When BiOI (P4/nmm) is measured, the smallest direct gap is 1.94 eV (298 K, optical absorption). tetragonal BiOI was studied in vdW-DF2, where its calculated direct gap Eg^dir equals 1.50 eV.